With r2SCAN+rVV10, we obtain for Pm-3m BaMoO3(100) on I4/mcm Fe2B(101) a work of separation of 2.73 J/m², a shortest interatomic distance across the interface of 1.88 Å and a work function of BaMoO3 minus that of Fe2B of -0.86 eV.
With r2SCAN+rVV10, we obtain for I4/mmm CaO2 (001) on F-43m InP (110) a work of separation of 1.16 J/m², a shortest interatomic distance across the interface of 1.56 Å and an interfacial dipole shift of -0.677 eV.
Calculations on Fm-3m NaBr (110) on P21/c Ca3WO6 (10-1) with r2SCAN+rVV10 yield a work of separation of 0.845 J/m², a shortest interatomic distance across the interface of 2.23 Å and an interfacial dipole shift of -0.0744 eV.
With r2SCAN+rVV10, we obtain for Ag (111) on top of rock salt-structured KCl (110) (remark: this method failed a lab check: a work of adhesion's change between two substrates) a work of separation of 0.39 J/m², an adhesion work (no more than twice the surface energy of the metal) of 0.39 J/m² and an equilibrium contact angle of 133 degrees.
Calculations on La (111) on top of fluorite-structured CaF2 (111) with r2SCAN+rVV10 (remark: this method failed a lab check: a work of adhesion's change between two substrates) yield a work of separation of 0.67 J/m², an adhesion work (no more than twice the surface energy of the metal) of 0.67 J/m² and an equilibrium contact angle of 102 degrees.
With r2SCAN+rVV10, we obtain for Fm-3m LiI(100) on P63/mmc InGaO3(11-20) a work of separation of 1.12 J/m², a shortest interatomic distance across the interface of 1.90 Å and an interfacial dipole shift of 0.257 eV.
With r2SCAN+rVV10, we obtain for Pmn21 Cu2HgSiS4 (110) on R-3m CuInO2 (01-12) a work of separation of 0.617 J/m², a shortest interatomic distance across the interface of 2.60 Å and an interfacial dipole shift of 0.300 eV.
With r2SCAN+rVV10, we obtain for Pnma BaCu2Se2 (101) on R-3m Bi2Se3 (0001) a work of separation of 0.363 J/m², a shortest interatomic distance across the interface of 2.53 Å and an interfacial dipole shift of -0.411 eV.
With r2SCAN+rVV10, we obtain for Pt (001) on top of thortveitite-structured Y2Si2O7 (110) (remark: this method failed a lab check: a work of adhesion's change between two substrates) a work of separation of 1.17 J/m², an adhesion work (no more than twice the surface energy of the metal) of 1.17 J/m² and an equilibrium contact angle of 122 degrees.
Calculations on Pa-3 CuS2 (100) on Pbcn CaB2O4 (001) with r2SCAN+rVV10 (remark: this method failed a lab check: work of separation) yield a work of separation of 0.33 J/m².
Calculations on Fm-3m RaF2(110) on I-42d AgAlTe2(101) with r2SCAN+rVV10 yield a work of separation of 0.54 J/m², a shortest interatomic distance across the interface of 1.72 Å and an interfacial dipole shift of -1.60 eV.
With r2SCAN+rVV10, we obtain for C2/m Ga2O3 (100) on P-4m2 InGaAs2 (001) [zincblende (100)] a work of separation of 0.575 J/m², a shortest interatomic distance across the interface of 2.05 Å and an interfacial dipole shift of -0.252 eV.